Task: estimate the LDA result for S_{Br} (site 1 of 2) in MnPbNa2Br6 (R3) (1 in every 18 substituted).
Answer: total magnetization of the cell 14 μB and max. atomic spin moment ms 4.764 μB

Q: What does r2SCAN-L give for P_{Se} (next to 2 Pt and 1 Te) in Pt2SSe2Te (P2_1) (6.25% P-doped)?
A: The total magnetization of the cell is 1 μB and the max. atomic spin moment ms is 0.177 μB.

Task: estimate the PBEsol+SOC result for Mo_{Mg} in wurtzite magnesium telluride (1 in every 24 substituted).
Answer: total magnetization of the cell 3.998 μB, max. atomic spin moment ms 2.901 μB and magnitude of the largest atomic orbital magnetic moment 0.021 μB

Q: What does TASK give for Cd_{In} (6-fold site) in barium indate (Pmm2) (25% Cd-doped) (remark: doubtful)?
A: The total magnetization of the cell is 0.375 μB and the max. atomic spin moment ms is 0.080 μB.

Task: estimate the WC result for In_{Ta} in M'-type yttrium tantalate (1 in every 4 substituted).
Answer: total magnetization of the cell 2 μB and max. atomic spin moment ms 0.573 μB

Task: estimate the MVS result for Cl substituting for F in BaRhF6 (R-3m) (1 in 18).
Answer: total magnetization of the cell 2.997 μB and max. atomic spin moment ms 0.704 μB

Task: estimate the r²SCAN result for v_{Sn}^{0} in SnCrO2 (P6_3/mmc) (32-atom supercell).
Answer: total magnetization of the cell 23.65 μB and max. atomic spin moment ms 2.619 μB

Task: estimate the r2SCAN+rVV10 result for P_{Te} in tetragonal indium monotelluride (I4/mcm) (1 in every 16 substituted) (remark: doubtful).
Answer: total magnetization of the cell 0.166 μB and max. atomic spin moment ms 0.028 μB

Q: What does r²SCAN give for N_{O} (site 4 of 5) in ZrHfY4O10 (P-1) (1 in every 20 substituted)?
A: The total magnetization of the cell is 1 μB and the max. atomic spin moment ms is 0.715 μB.

Q: What does optB86b-vdW give for v_{Al}^{0} in AlPtTa (F-43m) (24-atom supercell) (remark: doubtful)?
A: The total magnetization of the cell is 0.181 μB and the max. atomic spin moment ms is 0.027 μB.

Task: estimate the r²SCAN result for Ca substituting for Ba in BaGd2PdO5 (P4/mbm) (1 in 4).
Answer: total magnetization of the cell 56 μB and max. atomic spin moment ms 6.905 μB

Task: estimate the PBEsol+SOC result for v_{Sb}^{0} (site 1 of 3) in B6P2AsSb3 (P3m1) (48-atom supercell).
Answer: total magnetization of the cell 0.945 μB, max. atomic spin moment ms 0.241 μB and magnitude of the largest atomic orbital magnetic moment 0.000 μB